Simulation summary

[r2SCAN+U] cubic Rb₂KWF₆ in Fm3̄m, no. 225: volume = 18.8 Å³ per atom
[r2SCAN with HSE06 band edges] CuAu-ordered Ga₀.₅Al₀.₅N, N-on-Al antisite defect (N_{Al}): zero phonon line (hole capture at charge 0) = 2.30 eV, relaxation energy (hole capture at charge 0) = 1.30 eV, mean phonon energy (hole capture at charge 0) = 35 meV, lower bound on the Huang Rhys factor (hole capture at charge 0) = 37.5, classical barrier to nonradiative capture (hole capture at charge 0) = 0.19 eV, emission peak if radiative (hole capture at charge 0) = 1.00 eV
[r2SCAN] tetragonal Mn₅Ga₂Si in I4/mmm, no. 139: volume = 12.8 Å³ per atom
[r2SCAN + SOC] Ga2Te2Se in Cc, electrons: highest power factor over relaxation time (300 K) = 23 ×10¹⁰ W/(m K² s), highest power factor over relaxation time (600 K) = 56 ×10¹⁰ W/(m K² s), highest power factor over relaxation time (900 K) = 83 ×10¹⁰ W/(m K² s)
[r2SCAN] orthorhombic LaPt₅Si₂ in Immm, no. 71: states at the Fermi level = 0.38 per eV per atom
[r2SCAN+rVV10] triclinic C₁₈H₁₄HgN₄S₂ in P1̄, no. 2: mean Bader charge (Hg) = 0.75 e, mean Bader charge (C) = 0.16 e, mean Bader charge (N) = -1.30 e, mean Bader charge (H) = 0.13 e, mean Bader charge (S) = -0.11 e
[r2SCAN-L] orthorhombic YNi₃Al₂ in Cmmm, no. 65: density of states within about 0.2 eV of the Fermi level = 0.754 states/eV per atom
[r2SCAN+rVV10] Rb4HgPu3S8 in R-3m: sizes of spin moments (with spin-orbit coupling, Pu) = 4.33 μB, net spin moment (with spin-orbit coupling) = 13.54 μB per formula unit
[r2SCAN+rVV10] (0001) rhombohedral RbTmS₂ surface in R3̄m, no. 166, top layer half a plane of Rb, then S (remark: The ionisation energy lies outside the usual range, so it may be wrong): surface energy = 0.67 J/m²
[r2SCAN] orthorhombic ZrMo₃B₂C₂ in Amm2, no. 38: computed band gap = 0.00 eV
[r2SCAN] (011̄1) trigonal Nd₃ON₂ surface in P3̄m1, no. 164: work function = 2.26 eV
[r2SCAN + SOC] Sr5(PO4)3F in P63/m, holes (remark: The holes are so heavy that they may hop rather than move in bands, which the calculation assumes): Seebeck coefficient at 300 K (doping 1e+18 per cm³) = 752 μV/K, Seebeck coefficient at 300 K (doping 1e+19 per cm³) = 553 μV/K, Seebeck coefficient at 300 K (doping 1e+20 per cm³) = 355 μV/K, Seebeck coefficient at 300 K (doping 1e+21 per cm³) = 161 μV/K